1. Sr3Sn2GeTe6 in Pm: rev-vdW-DF2, at 0 K, by one route spontaneous polarisation 26.8 μC/cm²
2. Ra2Nb2O7 in Cmc21: r²SCAN, at 0 K, by one route spontaneous polarisation 42.5 μC/cm²
3. Li2AgFeF6 in R3: r²SCAN+U, at 0 K, by one route spontaneous polarisation 36.9 μC/cm²
4. NaNbO3 in R3c: r²SCAN, at 0 K, by one route spontaneous polarisation 57.2 μC/cm²; vs measured: NaNbO3 (phase not stated): spontaneous polarisation = 12 μC/cm² (73 K)
5. gallium oxide hydroxide in R3m: r²SCAN+rVV10, at 0 K, by one route spontaneous polarisation 40.2 μC/cm²
6. NaBiTi2O6 in R3: r²SCAN, at 0 K, by one route spontaneous polarisation 83.4 μC/cm²; vs measured: Bi0.5Na0.5TiO3 (alloy, rhombohedral perovskite, R3c): spontaneous polarisation = 40 μC/cm² (298 K, approximate)
7. K5Ti3O6F5 in P21: r²SCAN+rVV10, at 0 K, by one route spontaneous polarisation 21.7 μC/cm²
8. NaPbF3 in R3c: r²SCAN, at 0 K, by one route spontaneous polarisation 53.2 μC/cm²